r2SCAN meta-GGA predicts that MnN2H4SO4 in Pccn has a distance between the nearest nitrogen and hydrogen atoms of 1.02 Å, a distance between the nearest sulfur and oxygen atoms of 1.48 Å and a distance between the nearest manganese and oxygen atoms of 2.17 Å.
r2SCAN meta-GGA gives UPaRb2O6 in P4/mmm a distance between the nearest uranium and oxygen atoms of 2.16 Å, a distance between the nearest protactinium and oxygen atoms of 2.18 Å and a distance between the nearest rubidium and oxygen atoms of 3.06 Å.
r2SCAN+rVV10 predicts that TaAg2RbBr8 in P-1 has a distance between the nearest tantalum and bromine atoms of 2.50 Å, a distance between the nearest silver and bromine atoms of 2.62 Å and a distance between the nearest rubidium and bromine atoms of 3.42 Å.
r2SCAN meta-GGA predicts that La3Si2O7Cl3 in P21 has a distance between the nearest silicon and oxygen atoms of 1.60 Å, a distance between the nearest lanthanum and oxygen atoms of 2.33 Å and a distance between the nearest lanthanum and chlorine atoms of 2.89 Å.